Simulation summary

- VIBr3 (Pmn21): r2SCAN+U+rVV10 effective density of states in the valence band at 300 K 2e+20 cm^-3, spacing between the uppermost valence band and the next one of like spin 0.00 eV, depth of the opposite-spin valence-band top below the VBM 0.66 eV
- LiMnSc4S8 (Cm): r²SCAN effective density of states in the valence band at 300 K 2.9e+19 cm^-3, spacing between the uppermost valence band and the next one of like spin 0.60 eV, depth of the opposite-spin valence-band top below the VBM 0.73 eV
- Cs2RbMnF6 (No. 87): r2SCAN+U effective density of states in the valence band at 300 K 5.8e+20 cm^-3, spacing between the uppermost valence band and the next one of like spin 1.79 eV, depth of the opposite-spin valence-band top below the VBM 2.25 eV
- Mn2FeMoO6 (No. 1): r2SCAN+U effective density of states in the valence band at 300 K 1.6e+20 cm^-3, spacing between the uppermost valence band and the next one of like spin 0.48 eV, depth of the opposite-spin valence-band top below the VBM 0.47 eV
- LiCaRuF6 (No. 163): r²SCAN effective density of states in the valence band at 300 K 1.8e+21 cm^-3, spacing between the uppermost valence band and the next one of like spin 0.00 eV, depth of the opposite-spin valence-band top below the VBM 0.41 eV
- Cu3(CO3)2(OH)2 (No. 14): r²SCAN effective density of states in the valence band at 300 K 8.5e+20 cm^-3, spacing between the uppermost valence band and the next one of like spin 0.00 eV, depth of the opposite-spin valence-band top below the VBM 0.09 eV
- KLiVF6 (C2): r2SCAN+U effective density of states in the valence band at 300 K 2e+21 cm^-3, spacing between the uppermost valence band and the next one of like spin 2.76 eV, depth of the opposite-spin valence-band top below the VBM 2.76 eV
- C30H40FeN2S6 (P-1): r2SCAN+rVV10 effective density of states in the valence band at 300 K 4.7e+20 cm^-3, spacing between the uppermost valence band and the next one of like spin 0.93 eV, depth of the opposite-spin valence-band top below the VBM 1.02 eV
- NaIn3Cr2Cl9 (C2/m): r2SCAN+U+rVV10 effective density of states in the valence band at 300 K 3.1e+19 cm^-3, spacing between the uppermost valence band and the next one of like spin 1.11 eV, depth of the opposite-spin valence-band top below the VBM 1.24 eV
- CeS2Br2 (C2/m): r2SCAN+rVV10 effective density of states in the valence band at 300 K 7.8e+20 cm^-3, energy spacing of the two uppermost valence bands 0.29 eV
- YbNiO3 (P21/c): r2SCAN+U effective density of states in the valence band at 300 K 5e+19 cm^-3, spacing between the uppermost valence band and the next one of like spin 0.00 eV, depth of the opposite-spin valence-band top below the VBM 0.70 eV
- Mn2ZrSe4 (No. 91): r²SCAN effective density of states in the valence band at 300 K 1.2e+19 cm^-3, spacing between the uppermost valence band and the next one of like spin 0.00 eV, depth of the opposite-spin valence-band top below the VBM 0.24 eV
- ZnCr2(SeO3)4 (No. 7): r2SCAN+U effective density of states in the valence band at 300 K 2.7e+20 cm^-3, spacing between the uppermost valence band and the next one of like spin 0.00 eV, depth of the opposite-spin valence-band top below the VBM 0.73 eV
- Cs2InPu3O12 (No. 166): r²SCAN effective density of states in the valence band at 300 K 3.5e+20 cm^-3, spacing between the uppermost valence band and the next one of like spin 0.02 eV, depth of the opposite-spin valence-band top below the VBM 0.78 eV
- ScTi2O5 (No. 9): r2SCAN+U effective density of states in the valence band at 300 K 1.3e+20 cm^-3, spacing between the uppermost valence band and the next one of like spin 0.08 eV
- Cs3Y3PuS8 (No. 166): r2SCAN+rVV10 effective density of states in the valence band at 300 K 7.2e+19 cm^-3, spacing between the uppermost valence band and the next one of like spin 0.00 eV, depth of the opposite-spin valence-band top below the VBM 0.45 eV